Q: What does HSE06 give for the B_Al-O_N complex in AlN (aluminium nitride)?
A: The (+/0) thermodynamic transition level above the valence band edge is 4.75 eV, the (+/0) thermodynamic transition level below the conduction band edge is 0.85 eV, the (0/-) thermodynamic transition level above the valence band edge is 5.07 eV and the (0/-) thermodynamic transition level below the conduction band edge is 0.53 eV.

Q: What does r2SCAN+rVV10 with HSE06 band edges give for Te_i in Sn3TeSe8 in #166 (remark: further charges may be stable)?
A: The (2+/+) thermodynamic transition level above the valence band edge is 0.26 eV, the (2+/+) thermodynamic transition level below the conduction band edge is 0.05 eV, the (+/0) thermodynamic transition level above the valence band edge is 0.29 eV and the (+/0) thermodynamic transition level below the conduction band edge is 0.01 eV.

Task: estimate the HSE06 result for Al vacancy in ZnAlSbTe in R3m (remark: further charges may be stable).
Answer: (+/-) thermodynamic transition level above the valence band edge 0.59 eV, (+/-) thermodynamic transition level below the conduction band edge 1.46 eV, (-/2-) thermodynamic transition level above the valence band edge 0.70 eV, (-/2-) thermodynamic transition level below the conduction band edge 1.35 eV, (2-/3-) thermodynamic transition level above the valence band edge 1.28 eV and (2-/3-) thermodynamic transition level below the conduction band edge 0.77 eV

Task: estimate the DD-RSH-CAM result for Al_Ge in α-germanium(II) selenide.
Answer: (+/0) thermodynamic transition level above the valence band edge 0.59 eV and (+/0) thermodynamic transition level below the conduction band edge 0.75 eV

Q: What does DD-RSH-CAM give for S on Cl's site in RbCdCl3 in Pnma (site 4c at 0.47 0.25 0.1) (remark: further charges may be stable)?
A: The (3+/+) thermodynamic transition level above the valence band edge is 1.94 eV, the (3+/+) thermodynamic transition level below the conduction band edge is 5.12 eV, the (+/0) thermodynamic transition level above the valence band edge is 3.08 eV, the (+/0) thermodynamic transition level below the conduction band edge is 3.97 eV, the (0/-) thermodynamic transition level above the valence band edge is 3.22 eV and the (0/-) thermodynamic transition level below the conduction band edge is 3.83 eV.

Q: What does r2SCAN with HSE06 band edges give for O_i in rocksalt baria (remark: further charges may be stable)?
A: The (0/2-) thermodynamic transition level above the valence band edge is 2.20 eV.

Q: What does r2SCAN with HSE06 band edges give for V_Sb in double perovskite Ba2DySbO6 (remark: 4f levels left out)?
A: The (3+/2+) thermodynamic transition level above the valence band edge is 1.28 eV, the (3+/2+) thermodynamic transition level below the conduction band edge is 4.36 eV, the (-/4-) thermodynamic transition level above the valence band edge is 2.31 eV and the (-/4-) thermodynamic transition level below the conduction band edge is 3.33 eV.

Q: What does r2SCAN with HSE06 band edges give for V_Mg in BaMg3TiN4 in #8 (site 2a: 0.37 0 0.19) (remark: further charges may be stable)?
A: The (-/2-) thermodynamic transition level above the valence band edge is 1.23 eV and the (-/2-) thermodynamic transition level below the conduction band edge is 2.10 eV.